Computed values

Q: What does PET-MAD-S 1.6 (machine-learned potential) give for trigonal MgGeN2 [P3m1, No. 156] ((0001) in-plane biaxial strain of -0.8%)?
A: The direction-averaged lattice contribution to the thermal conductivity at 300 K is 60.16 W/mK, the κL (⊥ c, 300 K) is 67.58 W/mK, the κL along the c axis at 300 K is 45.31 W/mK and the directionally averaged lattice thermal conductivity at 300 K without isotope scattering is 68.47 W/mK.